First-principles data

AuAgF₄ (I4/mcm, No. 140) / PBEsol / unit cell volume: 349.5 Å³ / number of atoms in the cell: 24